Crystal & Symmetry & Functional & Remark & Result \\
\hline
intermetallic BaFeAl$_3$ & Pm-3m & r2SCAN & The state that began with all its spins parallel has moments of quite other sizes, and lies 43 meV per spin above this order in r2SCAN, which is far less than in the model. So its spins don't follow the model, and none of these values can be relied on & mean-field transition temperature T$_{MF}$ 583 K \\
scandium indium nitride (Sc$_4$In$_3$N$_7$) & R3m & r2SCAN & - & lowest q = 0 optical phonon frequency ν$_{opt}$ (minus sign if imaginary) 67.23 cm^-1; Tr(κ$_L$)/3 at 300 K 9.870 W/m·K; κ$_{lat}$ ⊥ c at 300 K 11.19 W/m·K; average lattice thermal conductivity of the isotopically pure crystal at 300 K 9.878 W/m·K \\
NiPdPtGa & F-43m & r2SCAN & - & imaginary part of the dielectric constant due to interband transitions at 0.5 eV 88; imaginary part of the dielectric constant due to interband transitions at 0.75 eV 63; imaginary part of the dielectric constant due to interband transitions at 1 eV 41; imaginary part of the dielectric constant due to interband transitions at 1.25 eV 26; imaginary part of the dielectric constant due to interband transitions at 1.5 eV 19; imaginary part of the dielectric constant due to interband transitions at 2 eV 12 \\
C$_{14}$H$_{12}$O$_2$S$_2$ & P-1 & r2SCAN+rVV10 & - & theoretical E$_{gap}$ 3.4 eV \\